Computed values

MoIr3 (P63/mmc) by HSE -> conventional cell volume 113.1 Å³, number of atoms in the cell 8
TiSiO4 (titanium orthosilicate) (I41/a, No. 88) by r2SCAN+D3(BJ) -> volume of the unit cell 210.5 Å³, number of atoms in the cell 24, volume per atom 8.772 Å³
YMgSi (P-62m) by r²SCAN -> unit cell volume (Z = 3) 194.4 Å³
Ag4PtSe3 (I4/m, No. 87) by r2SCAN+rVV10 -> unit-cell volume (64 atoms) 1277 Å³
Cs2In2(Te4O10)(TeO3)2 (P-1, No. 2) by PBE+D3 -> unit cell volume (26 atoms) 473.7 Å³
Hg2TiO4 (P4322, No. 95) by HSE -> cell volume 381.9 Å³, number of formula units Z 4
Nb2Mo4CuPt (Pmmm, No. 47) by PET-OMat-S (machine-learned potential) -> volume of the conventional unit cell (Z = 1) 127.5 Å³
BaBiSnF7 (P212121) by r2SCAN+rVV10 -> volume of the unit cell (40 atoms) 641.6 Å³, volume per atom 16.04 Å³
BaZnSnS4 (Fdd2) by r²SCAN -> cell volume V 6075 Å³, number of formula units Z 32
WC-type tantalum(III) nitride by r²SCAN -> cell volume 21.63 Å³, number of formula units Z 1
NiCu2Al3 (P4/mmm, No. 123) by GGA-PBEsol -> unit cell volume (6 atoms) 74.79 Å³
Ti4C2SiSn (P-6m2) by GGA-PBEsol -> cell volume V 108.5 Å³, number of formula units Z 1, volume per atom 13.56 Å³